Computed values

Crystal; Functional; Trap level above the valence band edge [eV]; Open-circuit voltage (VOC) [V]; Photovoltaic efficiency [%]
Ca in 700 nm of Ga21In15N36, doped to 1e17 cm⁻³; VASP (PBE+U); 0.4558; 1.49; 20.3